First-principles data

Crystal & Space group & Method & Result \\
\hline
Mn4RhPd3 & Pmmm & r2SCAN & nearest neighbours (Mn–Rh) 2.66 Å; nearest neighbours (Mn–Pd) 2.69 Å \\
monoclinic C2 Fe1 O6 Tl2 & C2/m & r²SCAN+U+rVV10 & nearest neighbours (C–O) 1.28 Å; nearest neighbours (Fe–O) 2.08 Å; nearest neighbours (Tl–O) 2.82 Å \\
monoclinic Eu2 Np1 O6 Sr1 & C2/m & r2SCAN & nearest neighbours (Np–O) 2.11 Å; nearest neighbours (Eu–O) 2.40 Å; nearest neighbours (Sr–O) 2.40 Å \\
Zr2RuPtSb2 & I-42d & r2SCAN & nearest neighbours (Ru–Sb) 2.71 Å; nearest neighbours (Zr–Ru) 2.73 Å; nearest neighbours (Zr–Pt) 2.76 Å \\
ScZn2In & Amm2 & r2SCAN & nearest neighbours (Zn–Zn) 2.73 Å; nearest neighbours (Sc–Zn) 2.79 Å; nearest neighbours (Zn–In) 2.86 Å \\
hexagonal As1 N2 Sb1 Ti4 & P$\bar{6}$m2 & r2SCAN & nearest neighbours (Ti–N) 2.12 Å; nearest neighbours (Ti–As) 2.61 Å; nearest neighbours (Ti–Sb) 2.85 Å \\
Rb2MnFeSe4 & Fddd & r²SCAN+rVV10 & nearest neighbours (Fe–Se) 2.36 Å; nearest neighbours (Mn–Se) 2.38 Å; nearest neighbours (Rb–Se) 3.54 Å \\
tetragonal Al5 Co2 Ti1 & I4/mmm & r2SCAN & nearest neighbours (Co–Al) 2.38 Å; nearest neighbours (Ti–Al) 2.74 Å \\
orthorhombic Pt2 Ru1 Ta3 & Pmma & r2SCAN & nearest neighbours (Ta–Ru) 2.71 Å; nearest neighbours (Pt–Pt) 2.76 Å \\
hexagonal Hf3 Pt3 Zr2 & P6$_{3}$/mcm & r2SCAN & nearest neighbours (Zr–Zr) 2.66 Å; nearest neighbours (Hf–Pt) 2.82 Å \\
Mo2Fe5AlB2 & P4/mbm & r2SCAN & nearest neighbours (Fe–B) 2.03 Å; nearest neighbours (Fe–Al) 2.43 Å; nearest neighbours (Mo–B) 2.45 Å \\
orthorhombic In6 Pd1 Sn2 & Amm2 & r2SCAN & nearest neighbours (Pd–In) 2.81 Å; nearest neighbours (In–Sn) 2.96 Å \\
cubic Cu1 In1 Ni4 Se8 & F$\bar{4}$3m & r2SCAN & nearest neighbours (Cu–Se) 2.44 Å; nearest neighbours (Ni–Se) 2.46 Å; nearest neighbours (In–Se) 2.55 Å \\
monoclinic ordered CuInSe$_{0.5}$S$_{1.5}$ & C2 & r2SCAN & nearest neighbours (Cu–S) 2.30 Å; nearest neighbours (Cu–Se) 2.46 Å; nearest neighbours (In–S) 2.49 Å \\
Li2FeSnO4 & C2/c & r²SCAN+U & nearest neighbours (Sn–O) 2.04 Å; nearest neighbours (Fe–O) 2.06 Å; nearest neighbours (Li–O) 2.11 Å \\
orthorhombic Cu2 F5 K1 & Imma & r²SCAN+U & nearest neighbours (Cu–F) 1.87 Å; nearest neighbours (K–F) 2.71 Å \\
orthorhombic Cr1 F6 In2 Rb1 & Pnnm & r²SCAN+U & nearest neighbours (Cr–F) 1.92 Å; nearest neighbours (In–F) 2.34 Å; nearest neighbours (Rb–F) 2.81 Å \\
cubic Ba2 Nb1 O6 Ru1 & Fm$\bar{3}$m & r2SCAN & nearest neighbours (Nb–O) 2.00 Å; nearest neighbours (Ru–O) 2.05 Å; nearest neighbours (Ba–O) 2.86 Å \\
tetragonal Al2 Ca1 Zn2 & I4/mmm & r2SCAN & nearest neighbours (Zn–Zn) 2.46 Å; nearest neighbours (Zn–Al) 2.59 Å; nearest neighbours (Ca–Zn) 3.16 Å \\
monoclinic (H$_{3}$O)Br·H$_{2}$O & P2$_{1}$/c & r²SCAN+rVV10 & nearest neighbours (O–H) 0.98 Å; nearest neighbours (H–Br) 2.16 Å \\
tetragonal Cu2 Ga1 Te4 Zn1 & I$\bar{4}$2m & r²SCAN+rVV10 & nearest neighbours (Cu–Te) 2.54 Å; nearest neighbours (Zn–Te) 2.62 Å; nearest neighbours (Ga–Te) 2.63 Å \\
CsWH2F8 & P-1 & r²SCAN+U & nearest neighbours (H–F) 0.95 Å; nearest neighbours (W–F) 1.85 Å; nearest neighbours (Cs–F) 3.01 Å \\
tetragonal Ba1 C1 Ga2 Ru2 & P4/mmm & r2SCAN & nearest neighbours (Ru–C) 2.06 Å; nearest neighbours (Ru–Ga) 2.58 Å; nearest neighbours (Ba–C) 3.07 Å \\
tetragonal La1 Ni2 Sb1 Sn1 & P4/nmm & r2SCAN & nearest neighbours (Ni–Sb) 2.55 Å; nearest neighbours (Ni–Sn) 2.58 Å; nearest neighbours (La–Ni) 3.29 Å \\